BaZnCoF₆ (C2/c) was studied in r2SCAN+U, where its Curie–Weiss temperature equals -0.26 K.
Tc(HF₂)F₄ (P1̄) was studied in r2SCAN+rVV10, where its Curie–Weiss temperature equals 6.6 K.